With optB88-vdW, we obtain for Al4Ga3CuCa2 (P-4m2) a cell volume V of 197.3 Å³ and a number of atoms in the cell of 10.